compound & space group & functional & result \\
\hline
Pt$_4$PdMnAs & P4/mmm & DFT-r2SCAN & electrons per atom (filled shells, As 4s) 1.6; band centre from the Fermi level (filled shells, As 4s) -12.65 eV; electrons per atom (filled shells, As 4p) 3.4; band centre from the Fermi level (filled shells, As 4p) -5.72 eV \\
Y$_8$GeAs$_4$S$_3$ & R$\bar{3}$m & DFT-r2SCAN & electrons per atom (filled shells, Y 4d) 2.0; electrons per atom (filled shells, Ge 4s) 1.3; band centre from the Fermi level (filled shells, Ge 4s) -8.41 eV; electrons per atom (filled shells, Ge 4p) 3.3; band centre from the Fermi level (filled shells, Ge 4p) -1.86 eV; electrons per atom (filled shells, As 4s) 1.5 \\
GaAu$_{14}$Sb & Amm2 & DFT-r2SCAN & electrons per atom (filled shells, Sb 5s) 1.9; band centre from the Fermi level (filled shells, Sb 5s) -9.35 eV; electrons per atom (filled shells, Sb 5p) 3.4; band centre from the Fermi level (filled shells, Sb 5p) -4.27 eV \\
Co$_2$MgCl$_6$ & C2/m & r2SCAN+U+rVV10 & electrons per atom (filled shells, Co 3d) 7.2; band centre from the valence band top (filled shells, Co 3d) -2.94 eV; electrons per atom (filled shells, Cl 3p) 5.6; band centre from the valence band top (filled shells, Cl 3p) -2.06 eV \\
AcO$_2$H & P2$_1$ & DFT-r2SCAN & electrons per atom (filled shells, H 1s) 0.3; band centre from the valence band top (filled shells, H 1s) -5.36 eV \\
Ga$_3$Co$_3$V$_2$ & Immm & DFT-r2SCAN & electrons per atom (filled shells, V 3d) 4.0; band centre from the Fermi level (filled shells, V 3d) -1.78 eV; electrons per atom (filled shells, Co 3d) 7.9; band centre from the Fermi level (filled shells, Co 3d) -2.04 eV; electrons per atom (filled shells, Ga 4s) 1.1; band centre from the Fermi level (filled shells, Ga 4s) -7.63 eV \\
Y5CuAl4 & P4/mmm & DFT-r2SCAN & electrons per atom (filled shells, Y 4d) 2.2; band centre from the Fermi level (filled shells, Y 4d) -2.06 eV; electrons per atom (filled shells, Cu 3d) 9.7; band centre from the Fermi level (filled shells, Cu 3d) -3.04 eV; electrons per atom (filled shells, Al 3p) 2.2; band centre from the Fermi level (filled shells, Al 3p) -2.19 eV \\
Ba3(Te2O5)(TeO3)Br2 & Pnma & DFT-r2SCAN & electrons per atom (filled shells, Br 4p) 5.7; band centre from the valence band top (filled shells, Br 4p) -0.88 eV; electrons per atom (filled shells, O 2p) 5.1; band centre from the valence band top (filled shells, O 2p) -2.06 eV \\